Computed values

Formula, Symmetry, System, Method, Remark, Result
K3NdBi2Se6, C2/m, -, r2SCAN+rVV10 shifted to the HSE06 gap, 4f levels left out, calculated onset above band gap 0.37 eV; onset of direct absorption at 10 per μm 3.05 eV; direct absorption at 589 nm 0.00 per μm; efficiency of an ideal solar cell 0.5 μm thick by direct absorption 4.6 %
NpAmO5, C2/c, -, DFT (r2SCAN), -, electron density of states mass 3.6 m_e; effective density of conduction states at 300 K 1.7e+20 per cm³; distance to the next conduction band of its spin 0.22 eV; distance to the conduction bottom of the other spin 1.22 eV; hole mass 1.7 m_e; hole density of states mass 1.5 m_e
AgInTe2, Pna2_1, -, r2SCAN + spin-orbit coupling, "The undoped crystal's own electrons and holes change the coefficient by 10 μV/K or more up to 10¹⁸ per cm³ at 600 K and up to 10¹⁹ at 900 K, and the second set's often at heavier doping and lower temperature too. Those values, of which some even have their sign reversed, hang on the gap, and on giving electrons and holes the same relaxation time. r2SCAN usually makes a gap too narrow. HSE06 gives these bands a gap of 0.85 eV", undoped conductivity over relaxation time (300 K) 7.7e-05 ×10¹⁸ per Ω m s; undoped conductivity over relaxation time (600 K) 0.024 ×10¹⁸ per Ω m s; undoped conductivity over relaxation time (900 K) 0.20 ×10¹⁸ per Ω m s
KCd(NO2)3, R3, hole carriers, r2SCAN + spin-orbit coupling, -, Seebeck coefficient at 600 K (doping 1e+18 per cm³) 773 μV/K; Seebeck coefficient at 600 K (doping 1e+19 per cm³) 575 μV/K; Seebeck coefficient at 600 K (doping 1e+20 per cm³) 376 μV/K; Seebeck coefficient at 600 K (doping 1e+21 per cm³) 177 μV/K